PBEsol run on Nb4 Zn3 (#191) (remark: without LO-TO splitting) finished: top optical phonon = 301 cm-1
PBEsol run on Au1 Sb1 Sr2 (#123) finished: resistivity times mean free path, ρλ (in the basal plane) = 60.21 10⁻¹⁶ Ω m², resistivity times mean free path, ρλ (along c) = 13.05 10⁻¹⁶ Ω m², Poisson's ratio (Hill average) = 0.273, longitudinal speed of sound in a polycrystal = 3.218 km/s, transverse speed of sound in a polycrystal = 1.800 km/s, elastic Debye temperature = 193.6 K
r2SCAN run on BiInSeS2 (P21/m) finished: density = 5.75 g/cm³, energy above competing phases = 42 meV/atom, cohesive energy = 3.18 eV/atom
r2SCAN run on B3 O6 Y1 (#72) finished: bulk modulus = 155 GPa
r2SCAN run on Ga6 Ni1 Sr1 (#123) finished: energy of formation = -0.4 eV/atom
r2SCAN run on Ga6 Hf1 Pt1 (#166) finished: mean interband ε2 from 800 to 2500 nm = 30
r2SCAN run on O6 Pt3 Y1 (#65) finished: interband ε2 (3 eV) = 7.0, interband ε2 (5 eV) = 5.6
rVV10 run on Cl6 Mo1 (#148), external pressure of 8 GPa finished: lowest optical phonon at the zone centre (negative if imaginary) = 113.7 cm⁻¹
HSE06 run on Co3 Si1 (#225) finished: lowest optical phonon at the zone centre (negative if imaginary) = 190.4 cm⁻¹
PET-MAD-S 1.6 (machine-learned potential) run on In1 Li1 S1 Se1 (#24) finished: volume = 24 Å³/atom
r2SCAN run on Au7 Ca3 Ga4 (#12) finished: electrons per atom (filled shells, Au 5d) = 9.7, band centre from the Fermi level (filled shells, Au 5d) = -4.97 eV, electrons per atom (filled shells, Ga 4s) = 1.5, band centre from the Fermi level (filled shells, Ga 4s) = -6.56 eV, electrons per atom (filled shells, Ga 4p) = 2.7, band centre from the Fermi level (filled shells, Ga 4p) = -3.24 eV
r2SCAN+rVV10 run on Hg4 Se6 Si1 (#9) finished: field gradient Vzz (Si) = -0.82 ×10²¹ V/m²
r2SCAN run on B9 Ba3 In1 O18 (#176) finished: mean electron mass = 0.66 m_e
HSE06 run on Cs2 Nb3 O12 U1 (#166) finished: sizes of the largest moments within atomic spheres (O) = 0.13 μB
r2SCAN+SOC run on HfNi12Al3 (P4/mmm) finished: magnetic anisotropy constant = -0.063 MJ/m³, magnetic anisotropy energy = -0.010 meV per magnetic atom, spin magnetisation = 0.16 T
r2SCAN+U run on Rb2UBr5F (Cm) finished: electron density of states mass = 8.2 m_e, effective density of conduction states at 300 K = 5.8e+20 per cm³, distance to the next conduction band of its spin = 0.01 eV, distance to the conduction bottom of the other spin = 0.86 eV, hole mass = 10 m_e, hole density of states mass = 4.6 m_e